Simulation summary

Q: What does full matrix elements in PBEsol, on HSE06's bands give for Li$_{2}$BaSiSe$_{4}$ (I$\bar{4}$2m) (carriers: holes)?
A: The hole mobility from full matrix elements is 33 cm²/(V s).